First-principles data

Formula	Symmetry	System	Method	Mean atomic volume [Å3/atom]
Y5NiPb3	P63/mcm, #193	-	DFT (r2SCAN)	27
δ-Ni2Al3	P-3m1, #164	-	DFT (r2SCAN)	14
YZr2Re	Fm-3m, #225	-	DFT (r2SCAN)	21
AlBNAs	R3m, #160	+1.6% biaxial strain parallel to (10-10)	PET-OMAD-S (machine-learned potential)	13